P2 Pd5 Sr2 [#123] by r²SCAN -> width of the energy range where the principal components of Re ε differ in sign 0.00 eV, average interband ε₂ between 800 and 2500 nm 33
In4 La1 Mg3 [#123] by r²SCAN -> width of the energy range where the principal components of Re ε differ in sign 0.00 eV, average interband ε₂ between 800 and 2500 nm 69
Pd5 Sn1 Y1 [#123] by r²SCAN -> width of the energy range where the principal components of Re ε differ in sign 0.00 eV, average interband ε₂ between 800 and 2500 nm 19
Nb2W3Mo6 [C2/m] by r²SCAN -> width of the energy range where the principal components of Re ε differ in sign 0.00 eV, average interband ε₂ between 800 and 2500 nm 37
Ca2MgPd2Ga5 [P4/mbm] by r²SCAN -> width of the energy range where the principal components of Re ε differ in sign 0.00 eV, average interband ε₂ between 800 and 2500 nm 49
BaAu4In4 [P42/nmc] by r²SCAN -> width of the energy range where the principal components of Re ε differ in sign 0.00 eV, average interband ε₂ between 800 and 2500 nm 46
Sc2Pd2Ge [C2/c] by r²SCAN -> width of the energy range where the principal components of Re ε differ in sign 0.00 eV, average interband ε₂ between 800 and 2500 nm 38
Cu2 Ti1 Zr3 [#99] by r²SCAN -> width of the energy range where the principal components of Re ε differ in sign 0.00 eV, average interband ε₂ between 800 and 2500 nm 44
Ba2Ag6AuZn [C2/m] by r²SCAN -> width of the energy range where the principal components of Re ε differ in sign 0.00 eV, average interband ε₂ between 800 and 2500 nm 36
In1 Sn2 Sr1 [#123] by r²SCAN -> width of the energy range where the principal components of Re ε differ in sign 0.30 eV, average interband ε₂ between 800 and 2500 nm 25